First-principles data

With PET-MAD-S 1.6 (machine-learned potential), we obtain for the sodium tungsten selenide Na₂WSe₄ [Fd3̄m] a volume of the unit cell (56 atoms) of 1558 Å³. With DFT-r2SCAN, we obtain for Fe3Ga2 [R-3m] a volume of the unit cell (hexagonal axes) of 189.9 Å³ and a number of formula units Z of 3. With PET-MAD-S 1.6+D3(BJ) (machine-learned potential), we obtain for monoclinic calcium dicarbide-III a volume of the unit cell of 194.4 Å³ and a number of atoms in the cell of 12. Calculations on the calcium zinc germanide CaZnGe [P6₃/mmc] with optB88-vdW yield a volume of the unit cell of 130.3 Å³ and a number of atoms in the cell of 6. Calculations on AsGe₃La₅ [P6₃/mcm] with DFT-r2SCAN yield a volume of the unit cell of 536.0 Å³ and a number of formula units Z of 2. Calculations on the V-Mo-Mn-Fe compound V₄Mo₂MnFe [Pmm2] with DFT-r2SCAN (remark: doubtful: the cells may be in different spin or electronic states, so their differences needn't come from the stated change) yield a volume of the unit cell of 103.8 Å³, a number of atoms in the cell of 8 and a volume per atom of 12.98 Å³. Calculations on the strontium platinum copper phosphide Sr₂PtCuP₂ [Amm2] with SevenNet-0 (machine-learned potential) yield a volume of the unit cell (12 atoms) of 260.7 Å³ and a volume per atom of 21.72 Å³. Calculations on Ag₈Br₆Te [R3̄] with r2SCAN+rVV10 yield a volume of the unit cell (hexagonal axes) of 1102 Å³ and a number of formula units Z of 3. Calculations on the strontium copper zinc arsenide SrCuZnAs₂ [I4̄m2] with DFT-PBEsol yield a volume of the unit cell of 197.8 Å³, a number of atoms in the cell of 10 and a volume per atom of 19.78 Å³. Calculations on NiInSn [I4/mmm] with vdW-DF3-opt1 yield a volume of the unit cell (12 atoms) of 230.6 Å³. With DFT-HSE06, we obtain for ordered In₀.₂₅Ga₀.₇₅As₀.₅Sb₀.₅ [P4̄m2] a volume of the unit cell of 217.7 Å³, a number of atoms in the cell of 8 and a volume per atom of 27.22 Å³. With HISS+SOC, we obtain for GeNb₃Si₂Ti₃ [P6̄2m] a volume of the unit cell of 141.6 Å³ and a number of atoms in the cell of 9. Calculations on antifluorite dipotassium telluride with PBE+D3(BJ) yield a volume of the unit cell (Z = 4) of 520.8 Å³. Calculations on C₄Si₃Sn [P3m1] with DFT-PBEsol yield a volume of the unit cell of 93.55 Å³, a number of formula units Z of 1 and a volume per atom of 11.69 Å³. With DFT-PBEsol, we obtain for the Sc-Pt-Ga compound Sc₃Pt₂Ga [Immm] a volume of the unit cell of 219.4 Å³ and a number of formula units Z of 2. With DFT-PBEsol, we obtain for MoAg [Pm-3m] a volume of the unit cell of 32.02 Å³ and a number of formula units Z of 1. Calculations on the Ni-Pd-Cu-In compound Ni₂Pd₄Cu₃In₃ [P4/mmm] with DFT-r2SCAN yield a volume of the unit cell (12 atoms) of 175.1 Å³. With DFT (LDA), we obtain for Cd₅S₂SeTe₂ [I4mm] a volume of the unit cell of 471.0 Å³ and a number of formula units Z of 2. With DFT-r2SCAN, we obtain for Co4AgAl5 [P4/mmm] a volume of the unit cell (Z = 1) of 123.5 Å³. Calculations on anatase-type zirconium(IV) oxide [I4₁/amd] with PET-OMat-S (machine-learned potential) yield a volume of the unit cell of 175.1 Å³ and a number of atoms in the cell of 12. With HSEsol, we obtain for hexagonal palladium monotelluride a volume of the unit cell of 82.85 Å³ and a number of formula units Z of 2. Calculations on Fe₃Ni₆O₁₆Si₃ [C2] with DFT-r2SCAN yield a volume of the unit cell (56 atoms) of 537.6 Å³. With r2SCAN+D4, we obtain for As₄La₅S [I4/mmm] a volume of the unit cell (20 atoms) of 574.2 Å³. With DFT-PBEsol, we obtain for the sodium aluminum selenide NaAlSe₂ [R3m] a volume of the unit cell (hexagonal axes, 12 atoms) of 252.2 Å³ and a volume per atom of 21.02 Å³.